Simulation summary

r²SCAN predicts that VSb2 (C2/m) has a total magnetic moment of 0.00 μB per formula unit. r²SCAN predicts that CCr3N (Cmcm, #63) has a total magnetic moment of 0.00 μB per formula unit. r²SCAN gives Fe4MnTi (F-43m, #216) (remark: doubtful) a total magnetic moment of 11.39 μB per formula unit. r2SCAN+rVV10 predicts that Ca2Si (Fm-3m, #225) has a total magnetic moment of 0.00 μB per formula unit. r²SCAN predicts that Ti2FeNiPt2Ga2 (P-4m2) has a total magnetic moment of 0.00 μB per formula unit. r²SCAN predicts that GaIr2La2 (C2/c, #15) has a total magnetic moment of 0.00 μB per formula unit. HSE gives Al3BO6 (P-1, #2) a total magnetic moment of 0.00 μB per formula unit. GGA-PBE predicts that Zr2V12GaPb11 (P-6m2) has a total magnetic moment of 0.00 μB per formula unit.